Simulation summary

Calculations on TbAu2Al2 (P4/nmm) with r2SCAN yield a critical temperature Tc (Coulomb pseudopotential μ* = 0.10, 4f moments excluded) of 0.87 K and a critical temperature Tc (Coulomb pseudopotential μ* = 0.16, 4f moments excluded) of 0.22 K.
With r2SCAN, we obtain for hexagonal DyCuCd (P-62m) a critical temperature Tc (Coulomb pseudopotential μ* = 0.10, 4f moments excluded) of 0.12 K and a critical temperature Tc (Coulomb pseudopotential μ* = 0.16, 4f moments excluded) of 0.00 K.